Computed values

r²SCAN+rVV10 predicts that C18H24N6O6S2 (P-1) has an elastic constant (C24) of -1.6 GPa, an elastic constant (C25) of -1.7 GPa, an elastic constant (C26) of 1.0 GPa, an elastic constant (C34) of 0.1 GPa, an elastic constant (C35) of -3.7 GPa and an elastic constant (C36) of -0.4 GPa.
r²SCAN+rVV10 predicts that C2/m Ni3Sn4(100) deposited on Fm-3m Cu(100) has a shortest distance across of 2.39 Å.
r²SCAN gives BeTe(110) with a Cr overlayer an interface energy of 1.89 J/m².
r²SCAN+rVV10 gives P-3m1 SiTe2(10-10) deposited on Fd-3m TiW(111) [bcc (111)] a work of separation of 3.60 J/m², a shortest distance across of 2.47 Å and a contact potential of 1.08 eV.
r²SCAN+U gives Cs4CeF7 (C2/m, monoclinic) an energy above hull of 63 meV/atom and a density of 4.12 g/cm³.
r²SCAN + SOC predicts that electrons in InAlP2 (I-42d) has a highest power factor over relaxation time (300 K) of 9.1 ×10¹⁰ W/(m K² s), a highest power factor over relaxation time (600 K) of 37 ×10¹⁰ W/(m K² s) and a highest power factor over relaxation time (900 K) of 81 ×10¹⁰ W/(m K² s).
r²SCAN gives Ca2V2O7 (P-1, triclinic) (biaxial ε∥ = -1%, (001) plane) a lowest optical phonon at the zone centre (negative if imaginary) of 61.12 cm⁻¹, a mean electronic relative permittivity of 3.802 and a long-wavelength refractive index (mean over directions) of 1.950.
r²SCAN+rVV10 gives C18H28CuF2N4O6 (P-1, triclinic) a distance to the next valence band of its spin of 0.99 eV and a distance to the valence top of the other spin of 0.44 eV.
r²SCAN with HSE06's shift gives a-Si39Ge25S36 (remark: a learned potential made the glass; this method failed a lab check: Tauc gap, between like materials) a calculated Tauc gap of 1.330 eV.
r²SCAN+rVV10 predicts that amorphous 76.2Al2O3-14.3La2O3-9.5CaO (mol%) (remark: a learned potential made the glass) has a density of 3.803 g/cm³, a Young's modulus of 127.248 GPa, a mean coordination of the cations of 4.962, a mean bond length of 1.993 Å and a formation energy of -3.327 eV/atom.
r²SCAN gives TmZr5 (P-62m) (remark: 4f moments left out) a net moment of 0.00 μB/atom.
r²SCAN with HSE06 band edges predicts that a S(In) center in Bi2In4S9 (P-3c1, trigonal) (4d position, fractional coordinates 1/3, 2/3, 0.02) (remark: further charges may be stable) has a zero phonon line (electron capture at charge +1) of 1.09 eV, a relaxation energy (electron capture at charge +1) of 0.93 eV, a mean phonon energy (electron capture at charge +1) of 16 meV, a lower bound on the Huang Rhys factor (electron capture at charge +1) of 56.7 and a classical barrier to nonradiative capture (electron capture at charge +1) of 0.01 eV.